Q: What does r2SCAN+U give for Na2CoO3 (Cmc21)?
A: The magnetic moment is 0.00 μB/atom.

Task: estimate the DFT-PBE result for TaP (P-6m2, no. 187) (with the lattice vectors of MoP).
Answer: electronic DOS in a window of about ±0.2 eV centered on the Fermi energy 0.151 states/eV per atom and mean carrier speed at the Fermi energy 4.627 10⁵ m/s